DFT results

* HgSe₃Zn₂ in Cc: r2SCAN+rVV10 shifted to the HSE06 gap theoretical E_onset − Eg 0.04 eV, energy at which direct absorption first reaches 10 per micrometre 2.76 eV, α_dir(589 nm) 5.8 per μm, ideal solar cell efficiency η (thickness L = 0.5 μm, direct absorption) 31.0 %
* O₉Sc₂Ti₄ in Cc: r2SCAN+U shifted to the HSE06 gap theoretical E_onset − Eg 0.09 eV, energy at which direct absorption first reaches 10 per micrometre 2.55 eV, α_dir(589 nm) 0.00 per μm, ideal solar cell efficiency η (thickness L = 0.5 μm, direct absorption) 17.6 %
* Cs2Li2CeS4 in C2/m: r2SCAN+rVV10 shifted to the HSE06 gap theoretical E_onset − Eg 0.42 eV, energy at which direct absorption first reaches 10 per micrometre 2.97 eV, α_dir(589 nm) 0.00 per μm, ideal solar cell efficiency η (thickness L = 0.5 μm, direct absorption) 10.3 %
* Sr2Zn2O2TeS in P3m1: r2SCAN shifted to the HSE06 gap theoretical E_onset − Eg 1.75 eV, energy at which direct absorption first reaches 10 per micrometre 3.99 eV, α_dir(589 nm) 0.087 per μm, ideal solar cell efficiency η (thickness L = 0.5 μm, direct absorption) 3.6 %
* CaNb2N4 in Cmcm: r2SCAN shifted to the HSE06 gap theoretical E_onset − Eg 0.63 eV, energy at which direct absorption first reaches 10 per micrometre 2.10 eV, α_dir(589 nm) 10 per μm, ideal solar cell efficiency η (thickness L = 0.5 μm, direct absorption) 15.8 %
* Y2Ag2Te3Se in Cm: r2SCAN+rVV10 shifted to the HSE06 gap theoretical E_onset − Eg 0.59 eV, energy at which direct absorption first reaches 10 per micrometre 2.50 eV, α_dir(589 nm) 2.5 per μm, ideal solar cell efficiency η (thickness L = 0.5 μm, direct absorption) 17.6 %
* GeS₆Sn₄ in Cc: r2SCAN+rVV10 shifted to the HSE06 gap theoretical E_onset − Eg 0.18 eV, energy at which direct absorption first reaches 10 per micrometre 2.38 eV, α_dir(589 nm) 6.0 per μm, ideal solar cell efficiency η (thickness L = 0.5 μm, direct absorption) 21.7 %
* BiCu₃Se₃ in R-3: r2SCAN shifted to the HSE06 gap theoretical E_onset − Eg 0.12 eV, energy at which direct absorption first reaches 10 per micrometre 1.58 eV, α_dir(589 nm) 62 per μm, ideal solar cell efficiency η (thickness L = 0.5 μm, direct absorption) 30.0 %
* PbSr₂Te₃ in Immm: r2SCAN shifted to the HSE06 gap+SOC theoretical E_onset − Eg 0.08 eV, energy at which direct absorption first reaches 10 per micrometre 1.88 eV, ideal solar cell efficiency η (thickness L = 0.5 μm, direct absorption) 24.9 %
* BBaBiS₄ in P2₁/m: r2SCAN shifted to the HSE06 gap theoretical E_onset − Eg 0.19 eV, energy at which direct absorption first reaches 10 per micrometre 3.01 eV, α_dir(589 nm) 0.00 per μm, ideal solar cell efficiency η (thickness L = 0.5 μm, direct absorption) 8.1 %
* KGdZnTe3 in Cmcm: r2SCAN+rVV10 shifted to the HSE06 gap theoretical E_onset − Eg 0.23 eV, energy at which direct absorption first reaches 10 per micrometre 2.71 eV, α_dir(589 nm) 0.00 per μm, ideal solar cell efficiency η (thickness L = 0.5 μm, direct absorption) 14.6 %
* RbCuUS4 in P-1: r2SCAN shifted to the HSE06 gap theoretical E_onset − Eg 0.09 eV, energy at which direct absorption first reaches 10 per micrometre 1.75 eV, α_dir(589 nm) 19 per μm, ideal solar cell efficiency η (thickness L = 0.5 μm, direct absorption) 29.4 %
* Br₅FePb in C2/c: r2SCAN+U+rVV10 shifted to the HSE06 gap theoretical E_onset − Eg 0.07 eV, energy at which direct absorption first reaches 10 per micrometre 2.42 eV, α_dir(589 nm) 3.8 per μm, ideal solar cell efficiency η (thickness L = 0.5 μm, direct absorption) 26.3 %
* BaCeCuS₂Se in Cmcm: r2SCAN+rVV10 shifted to the HSE06 gap theoretical E_onset − Eg 0.81 eV, energy at which direct absorption first reaches 10 per micrometre 4.43 eV, α_dir(589 nm) 0.00 per μm, ideal solar cell efficiency η (thickness L = 0.5 μm, direct absorption) 4.8 %
* YCoB2 in Pnma: r2SCAN shifted to the HSE06 gap theoretical E_onset − Eg 0.69 eV, energy at which direct absorption first reaches 10 per micrometre 1.15 eV, α_dir(589 nm) 71 per μm, ideal solar cell efficiency η (thickness L = 0.5 μm, direct absorption) 2.2 %
* Ba₂F₂GeTe₂ in P-4m2: r2SCAN+rVV10 shifted to the HSE06 gap theoretical E_onset − Eg 0.65 eV, energy at which direct absorption first reaches 10 per micrometre 2.21 eV, α_dir(589 nm) 5.9 per μm, ideal solar cell efficiency η (thickness L = 0.5 μm, direct absorption) 15.3 %
* Cl₂Hg₃O₂ in P2₁/c: r2SCAN shifted to the HSE06 gap theoretical E_onset − Eg 0.49 eV, energy at which direct absorption first reaches 10 per micrometre 2.88 eV, α_dir(589 nm) 2.4 per μm, ideal solar cell efficiency η (thickness L = 0.5 μm, direct absorption) 21.1 %
* AlPS₂Se₂ in P222: r2SCAN+rVV10 shifted to the HSE06 gap theoretical E_onset − Eg 0.47 eV, energy at which direct absorption first reaches 10 per micrometre 3.85 eV, α_dir(589 nm) 0.00 per μm, ideal solar cell efficiency η (thickness L = 0.5 μm, direct absorption) 4.0 %
* NaSe₈V₅ in Cm: r2SCAN shifted to the HSE06 gap theoretical E_onset − Eg 0.08 eV, energy at which direct absorption first reaches 10 per micrometre 1.21 eV, α_dir(589 nm) 28 per μm, ideal solar cell efficiency η (thickness L = 0.5 μm, direct absorption) 27.3 %
* CsGe₂Na in P2₁/c: r2SCAN shifted to the HSE06 gap theoretical E_onset − Eg 0.26 eV, energy at which direct absorption first reaches 10 per micrometre 2.11 eV, α_dir(589 nm) 9.9 per μm, ideal solar cell efficiency η (thickness L = 0.5 μm, direct absorption) 23.3 %
* As₂Se₂Te in R3m: r2SCAN+rVV10 shifted to the HSE06 gap theoretical E_onset − Eg 0.09 eV, energy at which direct absorption first reaches 10 per micrometre 1.22 eV, α_dir(589 nm) 76 per μm, ideal solar cell efficiency η (thickness L = 0.5 μm, direct absorption) 26.8 %
* NaNpRb₂S₄ in P2/m: r2SCAN+rVV10 shifted to the HSE06 gap theoretical E_onset − Eg 0.27 eV, energy at which direct absorption first reaches 10 per micrometre 2.08 eV, ideal solar cell efficiency η (thickness L = 0.5 μm, direct absorption) 21.1 %
* C₃La₂W in Cmce: r2SCAN shifted to the HSE06 gap theoretical E_onset − Eg 0.17 eV, energy at which direct absorption first reaches 10 per micrometre 1.15 eV, α_dir(589 nm) 40 per μm, ideal solar cell efficiency η (thickness L = 0.5 μm, direct absorption) 8.7 %
* Ag₂F₇Si in C2/c: r2SCAN+rVV10 shifted to the HSE06 gap theoretical E_onset − Eg 0.00 eV, energy at which direct absorption first reaches 10 per micrometre 1.39 eV, ideal solar cell efficiency η (thickness L = 0.5 μm, direct absorption) 33.6 %
* BaCaMgP₂ in Cmc2₁: r2SCAN+rVV10 shifted to the HSE06 gap theoretical E_onset − Eg 0.64 eV, energy at which direct absorption first reaches 10 per micrometre 2.55 eV, α_dir(589 nm) 1.3 per μm, ideal solar cell efficiency η (thickness L = 0.5 μm, direct absorption) 17.7 %
* AgMoO₆Te in P-31c: r2SCAN shifted to the HSE06 gap theoretical E_onset − Eg 0.04 eV, energy at which direct absorption first reaches 10 per micrometre 1.76 eV, ideal solar cell efficiency η (thickness L = 0.5 μm, direct absorption) 28.0 %
* C₆H₈FeKN₃O₁₀ in P2/c: r2SCAN+U+rVV10 shifted to the HSE06 gap theoretical E_onset − Eg 0.01 eV, energy at which direct absorption first reaches 10 per micrometre 1.63 eV, ideal solar cell efficiency η (thickness L = 0.5 μm, direct absorption) 19.1 %
* K2Sc2NpSe6 in C2/m: r2SCAN+rVV10 shifted to the HSE06 gap theoretical E_onset − Eg 0.31 eV, energy at which direct absorption first reaches 10 per micrometre 3.10 eV, α_dir(589 nm) 0.00 per μm, ideal solar cell efficiency η (thickness L = 0.5 μm, direct absorption) 10.7 %
* Li3PaI2Cl6 in C2/m: r2SCAN shifted to the HSE06 gap+SOC theoretical E_onset − Eg 0.03 eV, energy at which direct absorption first reaches 10 per micrometre 2.35 eV, α_dir(589 nm) 0.48 per μm, ideal solar cell efficiency η (thickness L = 0.5 μm, direct absorption) 21.7 %
* S₈TlV₅ in Cm: r2SCAN shifted to the HSE06 gap theoretical E_onset − Eg 0.09 eV, energy at which direct absorption first reaches 10 per micrometre 1.55 eV, α_dir(589 nm) 26 per μm, ideal solar cell efficiency η (thickness L = 0.5 μm, direct absorption) 29.9 %
* C₁₁H₁₈Cl₃N₂NbO₂ in P-1: r2SCAN+rVV10 shifted to the HSE06 gap theoretical E_onset − Eg 1.38 eV, energy at which direct absorption first reaches 10 per micrometre 3.83 eV, α_dir(589 nm) 0.00 per μm, ideal solar cell efficiency η (thickness L = 0.5 μm, direct absorption) 2.1 %
* BiMg₂O₆Rh in R3: r2SCAN shifted to the HSE06 gap theoretical E_onset − Eg 0.22 eV, energy at which direct absorption first reaches 10 per micrometre 1.75 eV, α_dir(589 nm) 46 per μm, ideal solar cell efficiency η (thickness L = 0.5 μm, direct absorption) 24.6 %